When ordered LiGa0.5Al0.5Se2 [No. 82] is calculated with DFT-r2SCAN, the rms displacement along one axis at 0 K (Li) is 0.094 Å, the rms displacement along one axis at 0 K (Ga) is 0.045 Å, the rms displacement along one axis at 0 K (Al) is 0.053 Å and the rms displacement along one axis at 0 K (Se) is 0.046 Å.
We ran DFT-r2SCAN on AgLaOTe [No. 129] and found that its energy above hull is 0.0 meV/atom, its cohesive energy is 5.09 eV/atom, its density is 7.24 g/cm³ and its formation energy with spin-orbit coupling is -2.108 eV/atom.
We ran DFT-r2SCAN on MgIrBi [F-43m] and found that its plasma frequency is 5.66 eV, its rms Fermi velocity is 6.40 ×10⁵ m/s and its resistivity times mean free path is 10.6 ×10⁻¹⁶ Ω m².
When Ba6Ga2O [No. 14] is calculated with DFT-r2SCAN, the site moments (Ga) is 0.05 μB.